Simulation summary

When Te4I3Cl (P-1, triclinic) is calculated with r2SCAN+D4, the unit-cell volume is 629.1 Å³ and the number of formula units Z is 2.
When NbNaN2 (R-3m, rhombohedral) is calculated with DFT (r2SCAN), the unit-cell volume (hexagonal axes, 12 atoms) is 142.9 Å³ and the volume per atom is 11.91 Å³.
We ran r2SCAN+U on AlVO4 (C2/m) and found that its unit-cell volume is 254.6 Å³ and its number of formula units Z is 4.
When Hf2GeAs3 (P-4m2, tetragonal) is calculated with HISS, the unit-cell volume (6 atoms) is 110.1 Å³ and the volume per atom is 18.34 Å³.
We ran DFT (r2SCAN) on SrGa2O(BO3)2 (R32) and found that its unit-cell volume (hexagonal axes) is 527.0 Å³ and its number of formula units Z is 3.
We ran TM on InMg (P4/mmm, tetragonal) and found that its unit-cell volume (Z = 1) is 44.01 Å³ and its volume per atom is 22.00 Å³.
When Ru (Pm-3n, cubic) is calculated with HSE12, the unit-cell volume is 108.5 Å³ and the number of atoms in the cell is 8.
When PbLi2GeS4 (I-42m, tetragonal) is calculated with DFT (LDA), the unit-cell volume (Z = 2) is 313.1 Å³.
When TiHfScCuO6 (R3, rhombohedral) is calculated with SevenNet-l3i5 (machine-learned potential), the unit-cell volume (hexagonal axes) is 352.9 Å³ and the number of atoms in the cell is 30.
When Ba2CaSiO (C2/m) is calculated with DFT (r2SCAN), the unit-cell volume is 554.8 Å³ and the number of atoms in the cell is 20.
When MoWS8 (P-1, triclinic) is calculated with r2SCAN+D4, the unit-cell volume is 902.8 Å³, the number of formula units Z is 4 and the volume per atom is 22.57 Å³.
We ran DFT (r2SCAN) on Cu5Sn4Sb2 (P-3m1) and found that its unit-cell volume is 217.5 Å³, its number of atoms in the cell is 11 and its volume per atom is 19.77 Å³.